Simulation summary

La2Pd5Au12 (R-3m) by DFT-r2SCAN => n(La 5d) per atom summed over filled states 1.9, barycentre of the filled part of the La 5d band referenced to the Fermi energy -3.44 eV, n(La 4f) per atom summed over filled states 0.2, barycentre of the filled part of the La 4f band referenced to the Fermi energy -2.51 eV, n(Pd 4d) per atom summed over filled states 9.4, barycentre of the filled part of the Pd 4d band referenced to the Fermi energy -2.47 eV
monoclinic AlPO4 (P21) by DFT-r2SCAN => n(Al 3p) per atom summed over filled states 0.7, occupied Al 3p band center relative to the valence band maximum -4.38 eV, n(P 3p) per atom summed over filled states 1.1, occupied P 3p band center relative to the valence band maximum -5.20 eV, n(O 2p) per atom summed over filled states 5.1, occupied O 2p band center relative to the valence band maximum -2.69 eV
cubic AgCu4Yb (F-43m) by DFT-r2SCAN => n(Yb 5d) per atom summed over filled states 2.5, barycentre of the filled part of the Yb 5d band referenced to the Fermi energy -3.36 eV, n(Yb 4f) per atom summed over filled states 13.7, barycentre of the filled part of the Yb 4f band referenced to the Fermi energy -0.36 eV, n(Cu 3d) per atom summed over filled states 9.8, barycentre of the filled part of the Cu 3d band referenced to the Fermi energy -3.17 eV
rhombohedral Au6AgBa2Si (R-3m) by DFT-r2SCAN => n(Si 3p) per atom summed over filled states 3.3, barycentre of the filled part of the Si 3p band referenced to the Fermi energy -4.39 eV
monoclinic Ag5Mg2 (C2/c) by DFT-r2SCAN => n(Ag 4d) per atom summed over filled states 9.9, barycentre of the filled part of the Ag 4d band referenced to the Fermi energy -5.09 eV
monoclinic Cu2O5As (Pc) by DFT-r2SCAN => n(Cu 3d) per atom summed over filled states 9.1, occupied Cu 3d band center relative to the valence band maximum -2.81 eV, n(As 4s) per atom summed over filled states 0.5, occupied As 4s band center relative to the valence band maximum -9.78 eV, n(As 4p) per atom summed over filled states 1.2, occupied As 4p band center relative to the valence band maximum -5.90 eV
RbTlGeOSe2 (C2/m) by r2SCAN+rVV10 => n(Ge 4s) per atom summed over filled states 1.0, occupied Ge 4s band center relative to the valence band maximum -8.89 eV, n(Ge 4p) per atom summed over filled states 1.3, occupied Ge 4p band center relative to the valence band maximum -4.26 eV, n(O 2p) per atom summed over filled states 5.0, occupied O 2p band center relative to the valence band maximum -4.00 eV
monoclinic Cu2Ni4Fe (C2/m) by DFT-r2SCAN => n(Fe 3d) per atom summed over filled states 6.6, barycentre of the filled part of the Fe 3d band referenced to the Fermi energy -3.44 eV, n(Ni 3d) per atom summed over filled states 8.9, barycentre of the filled part of the Ni 3d band referenced to the Fermi energy -2.06 eV, n(Cu 3d) per atom summed over filled states 9.7, barycentre of the filled part of the Cu 3d band referenced to the Fermi energy -3.14 eV
tetragonal SnAuPt6 (P4/mmm) by DFT-r2SCAN => n(Sn 5p) per atom summed over filled states 2.5, barycentre of the filled part of the Sn 5p band referenced to the Fermi energy -5.30 eV
C14H28N2O4 (P-1) by r2SCAN+rVV10 => n(C 2p) per atom summed over filled states 2.9, occupied C 2p band center relative to the valence band maximum -4.24 eV, n(H 1s) per atom summed over filled states 0.7, occupied H 1s band center relative to the valence band maximum -4.87 eV, n(O 2p) per atom summed over filled states 4.7, occupied O 2p band center relative to the valence band maximum -2.25 eV
monoclinic Ga2Ru2La3 (P21/m) by DFT-r2SCAN => n(La 5d) per atom summed over filled states 2.1, barycentre of the filled part of the La 5d band referenced to the Fermi energy -2.02 eV, n(La 4f) per atom summed over filled states 0.2, barycentre of the filled part of the La 4f band referenced to the Fermi energy -1.44 eV, n(Ru 4d) per atom summed over filled states 7.4, barycentre of the filled part of the Ru 4d band referenced to the Fermi energy -1.89 eV
orthorhombic Zn6Ag6Sr (Immm) by DFT-r2SCAN => n(Ag 4d) per atom summed over filled states 9.9, barycentre of the filled part of the Ag 4d band referenced to the Fermi energy -5.11 eV, n(Zn 3d) per atom summed over filled states 10, barycentre of the filled part of the Zn 3d band referenced to the Fermi energy -7.69 eV
hexagonal Au3PtPdBa (P-6m2) by DFT-r2SCAN => n(Ba 5p) per atom summed over filled states 6.0, barycentre of the filled part of the Ba 5p band referenced to the Fermi energy -13.20 eV, n(Pd 4d) per atom summed over filled states 9.5, barycentre of the filled part of the Pd 4d band referenced to the Fermi energy -2.07 eV, n(Pt 5d) per atom summed over filled states 9.3, barycentre of the filled part of the Pt 5d band referenced to the Fermi energy -2.21 eV
tetragonal In8RhCe2 (P4/mmm) by DFT-r2SCAN => n(In 5s) per atom summed over filled states 1.1, barycentre of the filled part of the In 5s band referenced to the Fermi energy -5.46 eV, n(In 5p) per atom summed over filled states 1.8, barycentre of the filled part of the In 5p band referenced to the Fermi energy -2.86 eV
monoclinic Cu2Pd6Cr (C2/m) by DFT-r2SCAN => n(Cr 3d) per atom summed over filled states 4.8, barycentre of the filled part of the Cr 3d band referenced to the Fermi energy -1.92 eV, n(Pd 4d) per atom summed over filled states 9.3, barycentre of the filled part of the Pd 4d band referenced to the Fermi energy -2.73 eV, n(Cu 3d) per atom summed over filled states 9.8, barycentre of the filled part of the Cu 3d band referenced to the Fermi energy -2.15 eV
BaLaCo4P4 (P4/mmm) by DFT-r2SCAN => n(Ba 5p) per atom summed over filled states 6.0, barycentre of the filled part of the Ba 5p band referenced to the Fermi energy -13.86 eV, n(La 5d) per atom summed over filled states 2.2, n(La 4f) per atom summed over filled states 0.2, barycentre of the filled part of the La 4f band referenced to the Fermi energy -2.01 eV, n(Co 3d) per atom summed over filled states 8.0